compound, symmetry, functional, result
thortveitite (scandium pyrosilicate), C2/m, r2SCAN+rVV10, unit cell volume (22 atoms) 251.5 Å³
Ca6Au2S, P21/c, r²SCAN, cell volume (Z = 2) 550.1 Å³; volume per atom 30.56 Å³
Ga2Sc3N5, R3m, rMS-RPBEl, conventional cell volume (hexagonal axes) 409.0 Å³; number of formula units Z 3
Na2CrMoO4, P2/m, r2SCAN+U, volume of the unit cell 87.68 Å³; number of atoms in the cell 8
ScCr2Zn, Pmma, r²SCAN, volume of the conventional unit cell (16 atoms) 253.4 Å³
lithium aluminium oxide, P3m1, r²SCAN, volume of the unit cell 65.28 Å³; number of atoms in the cell 8; volume per atom 8.160 Å³
BiSbS3, Cc, PBEsol, unit cell volume (20 atoms) 481.1 Å³
iridium monoboride, P63/mmc, rMS-RPBEl, volume of the conventional unit cell (Z = 2) 41.51 Å³